{"formula": "Li₄RbCsAs₂", "sg": "No. 25", "xc": "DFT-PBEsol", "conduction-band effective mass [m₀]": 0.21}
{"formula": "In₂CaTe₄", "sg": "No. 97", "case": "biaxially strained by -3% in the (001) plane", "xc": "DFT-PBEsol", "conduction-band effective mass [m₀]": 0.28}